| Compound | Space group | Functional | Result | experiment |
|---|---|---|---|---|
| BrCl | C2/m | r2SCAN+rVV10 | atomic volume 33 A^3/atom | - |
| Rh2Al9 | P21/c | r²SCAN | mean interband contribution to Im ε between 800 and 2500 nm 41.2; average 700–1350 nm optical absorption per particle volume for a small spherical nanoparticle in water 3.6 μm² per μm³; average 400–700 nm optical absorption per particle volume for a small spherical nanoparticle in water 9.1 μm² per μm³ | - |
| Ba3NiGa | P-6m2 | r2SCAN+rVV10 | crystallographic density Dx 4.44 g/cm^3; E_coh 3.08 eV atom⁻¹ | - |
| thiospinel NiCo2S4 | - | GGA-PBE | calculated Eg 0.0 eV | band gap = 0 eV (spinel, metallic, no gap) |